Simulation summary

Formula; Space group; Method; Result
MgPd14Sn; P4/mmm; r2SCAN; "average QTAIM atomic volume of Mg 5.3 Å3; average QTAIM atomic volume of Pd 16.0 Å3; average QTAIM atomic volume of Sn 14.7 Å3"
B2 IrAl; Pm-3m; HSE06 with spin–orbit coupling; "intrinsic electrical conductivity divided by the relaxation time at 300 K 300 ×10¹⁸ per Ω m s; intrinsic electrical conductivity divided by the relaxation time at 600 K 300 ×10¹⁸ per Ω m s; intrinsic electrical conductivity divided by the relaxation time at 900 K 300 ×10¹⁸ per Ω m s"